[SevenNet-l3i5 (machine-learned potential)] Ba2 O6 Ti1 Zr1 (P4/mmm, No. 123): conventional cell volume = 142.5 Å³, number of atoms in the cell = 10